DFT results

Within r²SCAN+rVV10, Co4Ni5 in I4/mmm is found to have a magnetic moment per formula unit of 11.00 μB.
Within r²SCAN, Na2SiO3 in P63mc is found to have a net moment of 0.00 μB/formula unit.